Q: What does DFT-r2SCAN give for Na1 O3 (Imm2, orthorhombic)?
A: The pressure derivative of the band gap is -15.2 meV/GPa, the calculated volume deformation potential of the band gap a$_V$ is 0.40 eV, the calculated a$_V$ (lowest direct gap) is 0.25 eV, the normalized volume derivative of the magnetic moment, (V/M)(dM/dV) is 0.14 and the K is 26.5 GPa.

Task: estimate the HSE06@PBE result for a two-dimensional (2D) nanosheet of Bi1 Sb1 Se1 Te2.
Answer: calculated E$_g$^dir 1.302 eV

Q: What does the study of a defect in DD-RSH-CAM (with r2SCAN+rVV10's lattice and size correction) give for a $\mathrm{V_{Te}}$ center in ordered Hg$_{0.5}$Cd$_{0.5}$Te (P$\bar{4}$m2, tetragonal)?
A: The distance of the deepest anion-vacancy transition level from the closest band edge in DD-RSH-CAM is 0.36 eV and the depth of the defect donor level below the conduction band edge (DD-RSH-CAM functional) is 0.36 eV.

Task: estimate the DFT-r2SCAN result for Ir1 Ru1 Zn1 (I4mm, tetragonal).
Answer: elastic constant C$_{11}$ 483 GPa, elastic constant C$_{12}$ 96.4 GPa, elastic constant C$_{13}$ 160 GPa, elastic constant C$_{33}$ 306 GPa, elastic constant C$_{44}$ 99.9 GPa and elastic constant C$_{66}$ 133 GPa

Q: What does HSE06+SOC give for Ag4Bi3InS8 (R-3m)?
A: The Seebeck coefficient S of the undoped material at 300 K is 24 μV K⁻¹, the Seebeck coefficient S of the undoped material at 600 K is 23 μV K⁻¹ and the Seebeck coefficient S of the undoped material at 900 K is 24 μV K⁻¹.

Task: estimate the r2SCAN+D3(BJ)-ATM+SOC result for a (100)-oriented surface of Cu2 Si2 Sr1 (I4/mmm, tetragonal) (8.3 Å film).
Answer: work function φ 3.85 eV

Q: What does PET-MAD-S 1.6 (machine-learned potential) give for Co1 Y1 Zn4 (F$\bar{4}$3m, cubic) (at 7.5 GPa)?
A: The mean atomic volume is 14.3 Å3/atom.

Task: estimate the DFT-r2SCAN result for Al1 B2 Ni5 (Immm, orthorhombic).
Answer: real part of the dielectric function at 633 nm -6.5 and Im(ε) at 633 nm 16